Computed values

DFT-HSE06 gives Ce3N4 [No. 220] a volume of 14 Å³ per atom.

r²SCAN+rVV10 predicts that CsCeZnS3 [No. 63] has a magnetic moment of 0.0 μB per atom.

DFT-r2SCAN gives BaAl2SiS6 [P1] (remark: signs depend on the cell's orientation) a piezoelectric strain coefficient (d31) of 0.8 pC/N, a piezoelectric strain coefficient (d32) of 0.5 pC/N, a piezoelectric strain coefficient (d33) of -5.8 pC/N, a piezoelectric strain coefficient (d34) of -11.5 pC/N, a piezoelectric strain coefficient (d35) of 6.5 pC/N and a piezoelectric strain coefficient (d36) of -5.4 pC/N.

MACE-MPA-0+D3(BJ) (machine-learned potential) gives SiN2 [Pa-3] (+1.5% uniaxial strain along [110]) an energy relative to the unstrained cell of 2.808 meV/atom and a uniaxial stress, positive in tension of 8.032 GPa.

DFT-r2SCAN gives the (11-20) facet of K3Zn7InSn6Sb10 [No. 161] (differently terminated) (remark: perhaps lowered by a distortion) a surface energy of 0.4 J/m².

DFT-r2SCAN gives Ni2BiS [No. 51] a calculated band gap of 0.0 eV.

DFT-r2SCAN gives ScHf3Zr2N6 [No. 12] a nearest neighbours (Hf–N) of 2.20 Å, a nearest neighbours (Sc–N) of 2.26 Å and a nearest neighbours (Zr–N) of 2.31 Å.

DFT-r2SCAN predicts that LiBiSeS [R3m] has a volume of 23 Å³ per atom.

DFT-r2SCAN gives Y2PtN2 [No. 139] a rms displacement at 298 K (Y, c) of 0.062 Å, a rms displacement at 298 K (Y, perpendicular to c) of 0.060 Å, a rms displacement at 298 K (Pt, c) of 0.055 Å, a rms displacement at 298 K (Pt, perpendicular to c) of 0.081 Å, a rms displacement at 298 K (N, c) of 0.064 Å and a rms displacement at 298 K (N, perpendicular to c) of 0.071 Å.

DFT (LDA) gives Co3NiO8 [No. 166] a calculated band gap of 0.0 eV.

r²SCAN + spin-orbit coupling gives holes in BiRhO3 [Pnma] (remark: The undoped crystal's own electrons and holes change the coefficient by 10 μV/K or more up to 10¹⁹ per cm³ at 600 K and up to 10²⁰ at 900 K, and the second set's often at heavier doping and lower temperature too. Those values, of which some even have their sign reversed, hang on the gap, and on giving electrons and holes the same relaxation time. r2SCAN usually makes a gap too narrow. HSE06 gives these bands a gap of 1.65 eV) a Seebeck coefficient at 600 K (doping 1e+18 per cm³) of 165 μV/K, a Seebeck coefficient at 600 K (doping 1e+19 per cm³) of 528 μV/K, a Seebeck coefficient at 600 K (doping 1e+20 per cm³) of 369 μV/K and a Seebeck coefficient at 600 K (doping 1e+21 per cm³) of 178 μV/K.

DFT-r2SCAN predicts that TlAg(SO4)2 [No. 12] has a field gradient Vzz (Tl) of -2.31 ×10²¹ V/m², a field gradient's asymmetry (Tl) of 0.10, a field gradient Vzz (Ag) of -4.81 ×10²¹ V/m², a field gradient's asymmetry (Ag) of 0.55, a field gradient Vzz (S) of -2.81 ×10²¹ V/m² and a field gradient's asymmetry (S) of 0.04.

r²SCAN+rVV10 shifted to the HSE06 gap predicts that Ba3P2Se8 [P21/c] has a refractive index at 589 nm (at 25° from a) of 2.57, a refractive index at 589 nm (along b) of 2.68 and a refractive index at 589 nm (at 25° from c) of 2.69.

DFT-PBEsol gives BaCaZnS3 [Cmcm] a static dielectric constant of 13.

DFT-PBEsol predicts that Fe4CoNi15 [P4/mmm] (-3% uniaxial strain along [110]) (remark: doubtful) has a density of states within about 0.4 eV of the Fermi level of 0.988 states/eV per atom, a spin polarisation near the Fermi level of -63.16 % and an energy relative to the unstrained cell of 9.799 meV/atom.

DFT-r2SCAN predicts that Sc5Au2Sb [I4/mcm] has an electrons per atom (filled shells, Sc 3d) of 1.9, a band centre from the Fermi level (filled shells, Sc 3d) of -1.61 eV, an electrons per atom (filled shells, Au 5d) of 9.5, a band centre from the Fermi level (filled shells, Au 5d) of -5.32 eV, an electrons per atom (filled shells, Sb 5s) of 1.6 and a band centre from the Fermi level (filled shells, Sb 5s) of -10.03 eV.